TlSe-type GaInTe2 by MACE-MPA-0 (machine-learned potential) => cell volume V 502.6 Å³, number of atoms in the cell 16